Crystal & Symmetry & System & measured & Method & Remark & Result \\
\hline
rhombohedral LiCa$_2$AgI$_6$ & R3, no. 146 & - & - & r2SCAN+D4 & - & lowest zone-center optical phonon frequency (negative if imaginary) 36.81 1/cm; mean electronic dielectric constant ε$_∞$ 3.994; static refractive index n(0) averaged over directions 1.998; optical anisotropy Δn (n$_e$ − n$_o$) 0.006 \\
tetragonal Co$_2$NiAl & P4/mmm, no. 123 & -3% uniaxial strain along [110], other dimensions held & - & PET-OMat-S (machine-learned potential) & - & lowest zone-center optical phonon frequency (negative if imaginary) 180.4 1/cm \\
tetragonal Sr$_2$MnO$_2$Cl$_2$ & I4/mmm, no. 139 & - & - & PET-OMat-S (machine-learned potential) & - & lowest zone-center optical phonon frequency (negative if imaginary) 80.30 1/cm \\
tetragonal K$_4$H$_3$F & I4/mmm, no. 139 & at 3 GPa & - & r2SCAN & - & lowest zone-center optical phonon frequency (negative if imaginary) 81.59 1/cm; mean electronic dielectric constant ε$_∞$ 2.482; static refractive index n(0) averaged over directions 1.575; optical anisotropy Δn (n$_e$ − n$_o$) -0.003 \\
monoclinic Mg$_4$ZnSSeTe$_3$ & Cm, no. 8 & - & - & MACE-MPA-0 (machine-learned potential) & - & lowest zone-center optical phonon frequency (negative if imaginary) 48.78 1/cm \\
BaAl2O4 & P6322 & +1.8% shear strain between [1-100] and [0001] & unstrained BaAl2O4 (P63): refractive index = 1.683 (at 589 nm) & PBEsol & - & lowest zone-center optical phonon frequency (negative if imaginary) 43.91 1/cm; mean electronic dielectric constant ε$_∞$ 3.072; static refractive index n(0) averaged over directions 1.753 \\
tetragonal Ti$_4$RhAu & P4/mmm, no. 123 & - & - & PBEsol & - & lowest zone-center optical phonon frequency (negative if imaginary) 76.01 1/cm \\
orthorhombic HfZr$_4$ & Immm, no. 71 & - & - & PET-MAD-S 1.6 (machine-learned potential) & - & lowest zone-center optical phonon frequency (negative if imaginary) 71.69 1/cm \\
tetragonal ScPd$_5$Al$_4$ & P4/mmm, no. 123 & - & - & PBEsol & - & lowest zone-center optical phonon frequency (negative if imaginary) 59.75 1/cm; phonon contribution to the basal-plane electrical resistivity at room temperature 12.12 μΩ·cm; c-axis resistivity due to electron-phonon scattering at room temperature 18.36 μΩ·cm; dimensionless electron–phonon coupling λ$_{el}$-ph 0.535; electron mean free path λ (300 K) 9.248 nm \\
hexagonal ScPt$_2$Ga & P6$_3$/mmc, no. 194 & - & - & r2SCAN & - & lowest zone-center optical phonon frequency (negative if imaginary) 58.85 1/cm \\
tetragonal Zr$_2$GaSb$_3$ & P$\bar{4}$m2, no. 115 & +3.6% shear strain between [100] and [001] & - & SevenNet-0 (machine-learned potential) & - & lowest zone-center optical phonon frequency (negative if imaginary) 43.93 1/cm \\
rhombohedral ScAlN$_2$ & R3m, no. 160 & +1% uniaxial strain along [0001] & - & PBEsol & - & lowest zone-center optical phonon frequency (negative if imaginary) 159.6 1/cm; κ$_l$,avg (300 K) 75.21 W m-1 K-1; in-plane (⊥ c) lattice thermal conductivity at room temperature 89.07 W m-1 K-1; c-axis phonon thermal conductivity κ$_{ph}$ at room temperature 47.49 W m-1 K-1; average lattice thermal conductivity of the isotopically pure crystal at room temperature 75.26 W m-1 K-1 \\
orthorhombic HfVN$_2$ & Pmmn, no. 59 & - & - & PET-OMat-S (machine-learned potential) & not the ground state & lowest zone-center optical phonon frequency (negative if imaginary) -213.8 1/cm \\
tetragonal Al$_2$LaPtGa & I4mm, no. 107 & - & - & PET-MAD-S 1.6 (machine-learned potential) & - & lowest zone-center optical phonon frequency (negative if imaginary) 77.05 1/cm \\
monoclinic NaICl$_2$ & C2/c, no. 15 & -1% biaxial strain in the (001) plane & - & PBEsol & - & lowest zone-center optical phonon frequency (negative if imaginary) 27.58 1/cm \\
Mg5CdZn2O8 & P4/mmm & - & - & MACE-MPA-0 (machine-learned potential) & - & lowest zone-center optical phonon frequency (negative if imaginary) 70.17 1/cm \\